Crystal, Space group, Case, Method, Remark, Result, lab value
SiC, C2/m, -2.4% uniaxial strain along [100], GFN1-xTB (tight binding), -, lowest optical phonon at the zone centre (negative if imaginary) 205.0 cm⁻¹, -
Ir₂RuW, I4̄m2, -, GGA-PBEsol, without LO-TO splitting, highest zone-center phonon 184 cm-1, -
O₄Pb₂Ti, P4₂/mbc, -, HSE, -, theoretical band gap 2.54 eV, -
Ba₂S₃Sb, Immm, -, r²SCAN+rVV10, -, plasma frequency 2.78 eV; rms Fermi velocity 6.77 ×10⁵ m/s; resistivity times mean free path 45.1 ×10⁻¹⁶ Ω m²; lowest plasma frequency 0.23 eV; highest plasma frequency 3.43 eV; resistivity times mean free path along best axis 28.2 ×10⁻¹⁶ Ω m², -
Ru4InSb12, Im-3, -, r²SCAN, -, unscreened plasma energy of free electrons 2.00 eV; lowest plasmon 16.02 eV; sunlight absorbed by an opaque piece 51 %; daylight through a 10 nm film 19 %; mean interband ε2 from 800 to 2500 nm 19, -
sphalerite TeZn, -, -, r²SCAN, -, density 5.61 g/cm³; energy above competing phases -402 meV/atom; cohesive energy 2.44 eV/atom, "density = 5.641 g/cm³ (sphalerite type, 298 K, X-ray diffraction), cohesive energy = 2.28 eV per atom (heats of formation)"
Au₂YZn₅, Immm, -, r²SCAN, -, volume 17.6 Å³/atom, -
Y2Cu2In, P4/mbm, -, r²SCAN, -, plasma frequency 3.92 eV; rms Fermi velocity 3.85 ×10⁵ m/s; resistivity times mean free path 13.4 ×10⁻¹⁶ Ω m²; lowest plasma frequency 3.27 eV; highest plasma frequency 4.98 eV; resistivity times mean free path along best axis 9.22 ×10⁻¹⁶ Ω m², -